Calculated properties

Ru2N (I41/amd)
functional: r2SCAN+rVV10
unit cell volume: 134.0 Å³
number of formula units Z: 4

TbB2 (P6/mmm)
functional: revTPSS
volume of the conventional unit cell (3 atoms): 36.09 Å³

tetragonal perovskite SnTiO3
functional: GGA-PBEsol
unit-cell volume: 64.61 Å³
number of atoms in the cell: 5

Hf3Zr3CoAlIn (P-6)
functional: r²SCAN
unit cell volume: 183.2 Å³
number of formula units Z: 1

ErCu3Se3 (P-31m)
functional: r²SCAN
cell volume V (Z = 2): 271.5 Å³
volume per atom: 19.39 Å³

Ba3ZnMo2O9 (C2)
functional: r2SCAN+U
unit cell volume (30 atoms): 405.6 Å³

Aurivillius-phase BaBi2Ta2O9 (I4/mmm)
functional: r²SCAN
unit-cell volume: 383.9 Å³
number of formula units Z: 2
volume per atom: 13.71 Å³

MgPoO3 (Pnma)
functional: r²SCAN
unit cell volume (20 atoms): 241.2 Å³

Ba3Y2S6 (I4/mmm)
functional: r²SCAN
unit cell volume: 671.2 Å³
number of atoms in the cell: 22

BePb3S3Se (Pmmm)
functional: PET-MAD-S 1.6 (machine-learned potential)
unit cell volume (8 atoms): 193.5 Å³

Ti3NbN4 (Pmm2)
functional: SevenNet-0 (machine-learned potential)
unit cell volume (8 atoms): 81.60 Å³
volume per atom: 10.20 Å³

CaLaCdPb (F-43m)
functional: r²SCAN
volume of the conventional unit cell: 481.1 Å³
number of atoms in the cell: 16

Ho10MnIn3 (P63/mmc)
functional: GGA-PBE
cell volume V (Z = 2): 777.0 Å³
volume per atom: 27.75 Å³

Y2NiIrZn (Imm2)
functional: r²SCAN
unit cell volume (Z = 2): 191.7 Å³
volume per atom: 19.17 Å³

LiAgTaNbO6 (R3)
functional: GGA-PBEsol
volume of the conventional unit cell (hexagonal axes): 342.2 Å³
number of formula units Z: 3

Al2PAs (P3m1)
functional: PBE+D4
cell volume: 86.08 Å³
number of formula units Z: 1